Calculated properties

At the an optimally tuned hybrid (PBE-based) level, HgMgTe₂ [R3m, No. 160] shows a tuned fraction of short-range exact exchange of 39.9 % and a WF spread Ω for the orbital used to tune the hybrid of 2.98 Å².
According to r2SCAN+rVV10, Ca₄NSbTe [Cmcm, No. 63] has a bulk modulus divided by modulus of rigidity of 1.50, a longitudinal sound velocity v_L of 5.02 km s⁻¹, a shear sound velocity of 2.99 km s⁻¹, an average sound velocity of 3.31 km s⁻¹, a Debye temperature T_D of 333 K and a minimum lattice thermal conductivity κ_min of 0.70 W/m-K.
At the PET-OMat-S (machine-learned potential) level, BaCu₂O₂ [I4₁/amd, No. 141] shows a lowest ω_opt(Γ) (< 0 if imaginary) of 46.78 cm-1.
According to PET-OMat-S (machine-learned potential), PtCo4 [I4/m] has an enthalpy of formation of 0.0 eV/atom.
At the r2SCAN level, FeP₃ [P1̄, No. 2] shows a formation energy relative to the convex hull of 28 meV/atom, an atomization energy per atom of 4.06 eV/atom and a volumetric mass density of 4.50 g/cm^3.
According to r2SCAN, AlGa₂LaZn [I4̄m2, No. 119] has an electric field gradient V_zz at Al of -1.91 ×10²¹ V/m², an asymmetry parameter η of the Al EFG tensor of 0.00, a magnitude of C_Q(Al) of 6.77 MHz and a position of the highest-frequency peak in the aluminum NQR spectrum of 2.03 MHz.
According to r2SCAN+rVV10, a-C₆₆Si₃₄ (ρ = 2.610 g/cm³) (remark: a learned potential made the glass) has a specific heat capacity in the harmonic approximation at 100 K of 0.176 kJ/(kg K), a specific heat capacity in the harmonic approximation at 150 K of 0.341 kJ/(kg K), a specific heat capacity in the harmonic approximation at 200 K of 0.498 kJ/(kg K), a specific heat capacity in the harmonic approximation at 250 K of 0.637 kJ/(kg K), a specific heat capacity in the harmonic approximation at 300 K of 0.755 kJ/(kg K) and a specific heat capacity in the harmonic approximation at 400 K of 0.936 kJ/(kg K).
At the r2SCAN with HSE06 band edges level, Hᵢ in LaO₁₂Sb₅ [R3̄m, No. 166] shows a number of unpaired electrons per defect of charge +1 of 0.00, a number of unpaired electrons per defect of charge 0 of 1 and a number of unpaired electrons per defect of charge -1 of 0.00.